Formula, Space group, Method, Total magnetic moment per atom [Bohr magnetons per atom]
Ag16Cd7TcSi8Te8Se24, Cm, r2SCAN+rVV10, 0.0